First-principles data

We ran MACE-MPA-0 (machine-learned potential) on As2LaNi in #129 and found that its unit cell volume is 164.0 Å³ and its number of atoms in the cell is 8.
When BiNb6Te in #200 is calculated with r2SCAN meta-GGA, the volume of the unit cell (Z = 1) is 149.9 Å³.
We ran GFN1-xTB (tight binding) on silver (Ag) and found that its cell volume V (4 atoms) is 75.64 Å³ and its volume per atom is 18.91 Å³.
When Au2TiF6 in P-31m is calculated with rMS-RPBEl, the cell volume (Z = 1) is 133.8 Å³.
When CoV in #221 is calculated with HSE06 hybrid DFT, the cell volume V (Z = 1) is 24.57 Å³.
We ran DFT (PBEsol) on AgZr2 in #139 and found that its unit cell volume is 123.0 Å³ and its number of formula units Z is 2.
We ran HSE06 hybrid DFT on BaS2O3 in Pnma and found that its unit cell volume is 414.5 Å³ and its number of formula units Z is 4.
When TiVO4 in I-4m2 is calculated with PET-OMat-S (machine-learned potential), the cell volume is 139.2 Å³ and the number of formula units Z is 2.
When Yb2Pd5Pt in I4/mmm is calculated with OFR2, the unit cell volume is 255.5 Å³ and the number of atoms in the cell is 16.
We ran r2SCAN meta-GGA on Ge4Pb3Si in #215 and found that its unit cell volume (8 atoms) is 230.9 Å³.
When zinc-blende GaAs in F-43m is calculated with GFN1-xTB (tight binding), the volume of the unit cell is 192.8 Å³, the number of atoms in the cell is 8 and the volume per atom is 24.10 Å³.
We ran DFT (PBEsol) on KSrNbTaO6 in F-43m and found that its conventional cell volume (40 atoms) is 510.1 Å³ and its volume per atom is 12.75 Å³.
We ran SevenNet-0 (machine-learned potential) on K2NiF4-type Ba2O4Zr and found that its unit cell volume (14 atoms) is 245.7 Å³.
When AlAs2BIn4P4 in #1 is calculated with HSE06 hybrid DFT, the volume of the conventional unit cell is 270.9 Å³ and the number of formula units Z is 1.
When V2GeC in P63/mmc is calculated with r2SCAN+D4, the unit cell volume (Z = 2) is 93.04 Å³.
We ran MACE-MPA-0 (machine-learned potential) on Mo2Cr2CN3 in P-3m1 and found that its unit cell volume (16 atoms) is 149.1 Å³.
We ran r2SCAN meta-GGA on HHoMgSi in #129 and found that its cell volume (Z = 2) is 129.4 Å³.
When TiBeGe in P63/mmc is calculated with r2SCAN meta-GGA, the volume of the unit cell (Z = 2) is 79.68 Å³ and the volume per atom is 13.28 Å³.
We ran optB88-vdW on Al2Pt2TaV in #115 and found that its unit cell volume is 106.9 Å³, its number of formula units Z is 1 and its volume per atom is 17.82 Å³.
We ran DFT (PBEsol) on PbSi2C3 in I-4m2 and found that its conventional cell volume is 150.5 Å³, its number of atoms in the cell is 12 and its volume per atom is 12.54 Å³.
When La3N2S in #12 is calculated with DFT (PBEsol), the unit cell volume is 240.7 Å³ and the number of formula units Z is 2.
When RhRu2Y4 in #166 is calculated with r2SCAN meta-GGA, the volume of the unit cell (hexagonal axes) is 466.6 Å³ and the number of formula units Z is 3.
When PbFCl in P63/mmc is calculated with DFT (PBEsol), the cell volume is 122.4 Å³, the number of atoms in the cell is 6 and the volume per atom is 20.40 Å³.
We ran PET-MAD-S 1.6 (machine-learned potential) on AlCaCl6In in #149 and found that its unit-cell volume is 263.2 Å³ and its number of atoms in the cell is 9.